DFT results

| Compound | Space group | System | Method | Remark | Result |
|---|---|---|---|---|---|
| AlInS$_3$ | P6$_3$/mmc | - | PET-MAD-S 1.6 (machine-learned potential) | - | B$_0$ 86 GPa |
| HgZn$_2$Co$_3$Zr$_3$ | Amm2 | -4.5% biaxial strain parallel to (001) | HSE06 | - | DOS near E$_F$ (about ±0.4 eV) 0.371 states/eV per atom; spin polarization around the Fermi energy 4.75 %; max. atomic spin moment m$_s$ 1.739 μ_B |
| lutetium zinc phosphide (LuZn₃P₃) | P6₃/mmc, #194 | - | r2SCAN | - | energy above hull (E$_{hull}$) 0.0 meV atom⁻¹; cohesive energy 3.41 eV per atom; ρ 5.83 g/cm³ |
| SnAl$_3$LiSb$_2$ | Imm2 | - | HSEsol | - | heat of formation -0.23 eV per atom |
| Tl$_2$Co(SeO$_4$)$_2$·6H$_2$O | P2$_1$/c | - | r²SCAN+U | - | mean atomic volume 11.5 Å³/atom |
| MnCs$_2$I$_2$Cl$_2$ | C2/m | - | r²SCAN+U+rVV10 | - | energy above hull (E$_{hull}$) 71 meV atom⁻¹; ρ 4.04 g/cm³; energy of formation including the spin-orbit interaction -1.679 eV per atom |
| Sr2MgTeO6 | C2/m | Te vacancy | r²SCAN with HSE06 band edges | - | (4+/3+) level relative to the valence band maximum 0.22 eV; (4+/3+) level's depth below the conduction band minimum 4.37 eV; (3+/2+) level relative to the valence band maximum 1.05 eV; (3+/2+) level's depth below the conduction band minimum 3.54 eV; (-/2-) level relative to the valence band maximum 2.42 eV; (-/2-) level's depth below the conduction band minimum 2.17 eV |
| TeSe$_4$ | Cc | n-type carriers | HSE06 + spin-orbit coupling | - | Seebeck coefficient at 600 K and a carrier concentration of 1e+18 cm⁻³ -692 uV/K; Seebeck coefficient at 600 K and a carrier concentration of 1e+19 cm⁻³ -494 uV/K; Seebeck coefficient at 600 K and a carrier concentration of 1e+20 cm⁻³ -296 uV/K; Seebeck coefficient at 600 K and a carrier concentration of 1e+21 cm⁻³ -107 uV/K |
| SiGeN$_2$O | P1 | +0.75% biaxial strain parallel to (001) | PBEsol | without LO-TO splitting | highest Γ-point phonon frequency 931 cm^-1 |
| RuFeSrO$_6$ | P312 | - | AM05 | - | max. atomic spin moment m$_s$ 1.820 μ_B |
| wurtzite BeTe | - | interstitial H | the study of a defect in DD-RSH-CAM (with r²SCAN's lattice and size correction) | - | donor ionisation energy E$_C$ − E$_D$ calculated with DD-RSH-CAM 2.34 eV; E$_A$ − E$_{VBM}$ of the defect (DD-RSH-CAM) 0.81 eV; deepest defect level from the nearest band edge (DD-RSH-CAM) 0.81 eV; DD-RSH-CAM defect formation energy of the +1 hydrogen interstitial at the valence band edge (relative to gaseous H$_2$) 1.58 eV |
| CuI (10$\bar{1}$0) [P6$_3$mc] with a BeO (11$\bar{2}$0) [P6$_3$mc] overlayer | - | - | r²SCAN+rVV10 | - | work of interfacial separation 0.140 J/m^2; shortest interatomic distance across the interface 2.14 Å; interfacial dipole energy -0.289 eV |